{"compound": "Ti3AlCN MAX phase", "space_group": "P-3m1", "system": "neutral vacancy on the nitrogen sublattice (VN), 48 atoms per supercell", "method": "optPBE-vdW", "mean density of states in a window of roughly ±0.4 eV centred on E_F [states/eV per atom]": 0.448}
{"compound": "Mg3Pt12Ag", "space_group": "P4/mmm", "system": "zinc on the magnesium site (ZnMg) (site 1 of 2), 1 in every 6 substituted", "method": "HSE06", "mean density of states in a window of roughly ±0.4 eV centred on E_F [states/eV per atom]": 0.608}
{"compound": "PtZn3", "space_group": "I4/mmm", "method": "PBEsol", "mean density of states in a window of roughly ±0.4 eV centred on E_F [states/eV per atom]": 0.226}
{"compound": "Y4ZrNbZn6", "space_group": "C2/m", "method": "LDA", "mean density of states in a window of roughly ±0.4 eV centred on E_F [states/eV per atom]": 0.896}